Pb3BiNiNb3O13 (space group Cc)
functional: r²SCAN
volume: 14.1 Å³ per atom

GaCl3 (space group P-31m)
functional: r2SCAN+rVV10
formation energy: -1.37 eV per atom
measured: GaCl3 (phase not stated): formation enthalpy -524.7 kJ/mol, or -1.36 eV/atom (298 K)

Nb3AuGa (space group P213)
functional: r²SCAN
electrons per atom (filled shells, Ga 4p): 2.5
band centre from the Fermi level (filled shells, Ga 4p): -3.43 eV

AuAg2Se2 (space group C2/m)
functional: PET-OMat-S (machine-learned potential)
remark: doubtful: it relaxed to a cell whose proportions differ from the given one's by over 8%
lowest optical phonon at the zone centre (negative if imaginary): 19.89 cm⁻¹

Al2SeO6 (space group Pnnm), mobile electrons
functional: r2SCAN+SOC
Seebeck coefficient at 900 K (doping 1e+18 per cm³): -696 μV/K
Seebeck coefficient at 900 K (doping 1e+19 per cm³): -499 μV/K
Seebeck coefficient at 900 K (doping 1e+20 per cm³): -310 μV/K
Seebeck coefficient at 900 K (doping 1e+21 per cm³): -162 μV/K

SrZrO3 (space group R-3)
functional: HSE06
calculated least direct gap: 6.39 eV
calculated band gap with spin-orbit coupling: 6.33 eV

rhombohedral B4C (space group R-3m)
functional: r²SCAN
percent change of axes for 1 percent of volume (a): 0.33
percent change of axes for 1 percent of volume (c): 0.34

K3Yb(SO4)3 (space group Cc)
functional: r2SCAN shifted to the HSE06 gap
refractive index at long wavelengths: 1.52
electronic permittivity: 2.30
refractive index at 589 nm: 1.53
birefringence at long wavelengths: 0.023
birefringence at 589 nm: 0.026
Abbe number: 71